First-principles data

| crystal | space group | method | result |
|---|---|---|---|
| CaGeSb₂ | #123 | DFT (r2SCAN) | cell volume 101.0 Å³; number of formula units Z 1 |
| ordered GaSb₀.₂As₀.₈ | #160 | GFN1-xTB (tight binding) | cell volume (hexagonal axes, 30 atoms) 752.1 Å³ |
| LaAgAlSi₂ | #107 | DFT (PBEsol) | cell volume (Z = 2) 195.3 Å³ |
| Mg6VMn3Fe5H30 | P1 | DFT (r2SCAN) | conventional cell volume (45 atoms) 318.2 Å³; volume per atom 7.070 Å³ |
| YInS₂ | #160 | hybrid DFT (HSE06) | conventional cell volume (hexagonal axes) 311.2 Å³; number of atoms in the cell 12; volume per atom 25.93 Å³ |
| Pt₂CoNiSi₄ | #6 | PET-OMat-S (machine-learned potential) | unit cell volume (Z = 1) 109.7 Å³ |
| Ag₂LaLuS₄ | #4 | DFT (r2SCAN) | cell volume 385.9 Å³; number of formula units Z 2 |
| ThCo2Ga2 | I4/mmm | DFT (r2SCAN) | volume of the unit cell 171.8 Å³; number of atoms in the cell 10; volume per atom 17.18 Å³ |
| AsSBr | #186 | rev-vdW-DF2 | unit-cell volume 146.3 Å³; number of formula units Z 2 |
| zinc-blende AlP | F-43m | SevenNet-l3i5+D3(BJ) (machine-learned potential) | unit cell volume 161.6 Å³; number of atoms in the cell 8 |
| KAg₃Au₂ | #191 | DFT (r2SCAN) | cell volume V 130.1 Å³; number of atoms in the cell 6 |
| CsAlSe₂ | #15 | DFT (PBEsol) | volume of the conventional unit cell (16 atoms) 531.3 Å³ |
| AsPSeTe₂ | #160 | DFT (LDA) | volume of the unit cell (hexagonal axes) 365.6 Å³; number of formula units Z 3 |
| MgPo | F-43m | r²SCAN+rVV10 | cell volume V (Z = 4) 289.8 Å³ |
| orthorhombic zinc monoantimonide | - | MS2 | conventional cell volume 379.0 Å³; number of atoms in the cell 16; volume per atom 23.69 Å³ |
| Na₂InLaIBr₅ | #1 | DFT (PBEsol) | cell volume 349.8 Å³; number of formula units Z 1; volume per atom 34.98 Å³ |